Crystal & Symmetry & Case & Theory & Remark & Result \\
\hline
CaLaPTe & R3m, no. 160 & - & r2SCAN+rVV10 & - & calculated VBM–CBM gap 1.09 eV \\
Li2ZnSi & P63/mmc, no. 194 & - & DFT-r2SCAN & - & ⟨V_Bader⟩(Li) 3.8 Å^3; ⟨V_Bader⟩(Zn) 21.4 Å^3; ⟨V_Bader⟩(Si) 33.6 Å^3 \\
Sr3N2 (tristrontium dinitride) & Ia-3, no. 206 & - & DFT-r2SCAN & - & B/G 2.31; longitudinal wave speed cL 4.54 km s⁻¹; transverse speed of sound 2.38 km s⁻¹; average acoustic velocity 2.66 km s⁻¹; Debye temperature 278 K; κL,min 0.64 W/(m K) \\
Sc4Rh2PtGa & R-3m, no. 166 & neutral Sc-site vacancy (14-fold site), simulation box of 32 atoms & r2SCAN+SOC & - & density of states within about 0.4 eV of the Fermi energy 0.489 states/eV per atom \\
YPdAuSi2 & I-4m2, no. 119 & - & PBEsol + spin-orbit coupling & - & resistivity ρ at 300 K 13.0 micro-ohm cm \\
TaSe2 (tantalum(IV) selenide) & R-3m, no. 166 & ε_[11-20] = -0.75%, uniaxial & rVV10 & - & density of states within about 0.2 eV of the Fermi energy 0.572 states/eV per atom; average electron speed at the Fermi level 4.741 10⁵ m/s; E(ε) − E(0) 0.449 meV atom⁻¹; uniaxial tensile stress (negative in compression) -0.851 GPa \\
Cu2NiSbS4 & I-42m, no. 121 & - & DFT-r2SCAN & - & fractional change in magnetic moment per fractional change in volume 3.02; bulk modulus 70.6 GPa \\
Cu3Mg(OH)6Cl2 & P-3m1 & - & r2SCAN+U+rVV10 & - & magnitude of CQ(Mg) 6.03 MHz; highest zero-field quadrupole resonance frequency of the Mg nuclei 1.81 MHz; EFG tensor eigenvalue Vzz for O 9.54 ×10²¹ V/m²; O quadrupolar asymmetry parameter ηQ 0.32; magnitude of CQ(O) 5.90 MHz; highest zero-field quadrupole resonance frequency of the O nuclei 1.74 MHz \\
FeCrO2F2 & Pmm2, no. 25 & - & DFT-HSE06 & - & calculated smallest valence-to-conduction band separation at the same k-point 3.29 eV \\
CsYAs2S7 & C2, no. 5 & - & r2SCAN+rVV10 & - & energy above the convex hull 54 meV atom⁻¹; cohesive energy (E_coh) 3.83 eV per atom; volumetric mass density 3.19 g/cm³ \\
BaAgAlF6 & P312, no. 149 & pressure: 6 GPa & TPSS & doubtful & directional harmonic mean hole mass ⟨1/mh*⟩⁻¹ 6.776 m_e \\
(0001) NiWSe2Cl2 surface & P3m1, no. 156 & - & r2SCAN+rVV10 & - & surface energy per unit area 0.15 J/m^2 \\
Tl2PbTa2O7 & I4/mmm, no. 139 & - & DFT-r2SCAN & - & 6s orbital population per Tl atom (occupied states) 1.8; barycentre of the filled part of the Tl 6s band referenced to the valence band edge Ev -3.41 eV; 6p orbital population per Tl atom (occupied states) 0.6; barycentre of the filled part of the Tl 6p band referenced to the valence band edge Ev -3.44 eV; 6s orbital population per Pb atom (occupied states) 1.9; barycentre of the filled part of the Pb 6s band referenced to the valence band edge Ev -5.67 eV \\
Cs2SrSn2Se4 & C2/m & - & r2SCAN+rVV10 & - & conduction-band effective mass 0.37 m_e \\
ZnPtF6 & R-3 & Zn on Pt's site, in the growth that favours it most & r2SCAN with HSE06 band edges & further charges may be stable & defect formation energy ΔHD,q (q = -2, EF = EV) 6.05 eV \\
Hf2TiN2 & R-3m, no. 166 & - & r2SCAN with the coupling to phonons & - & linear specific heat coefficient at the r2SCAN level 4.62 mJ/(mol K²) \\